First-principles data

[DFT-r2SCAN] tetragonal CaCdCl₂F₂ (space group P4mm): magnetic moment = 0.00 μB per formula unit
[DFT-r2SCAN] MnSe (space group P63/mmc) (remark: not the ground state; doubtful: it relaxed to a cell whose proportions differ from the given one's by over 8%): magnetic moment = 5.00 μB per formula unit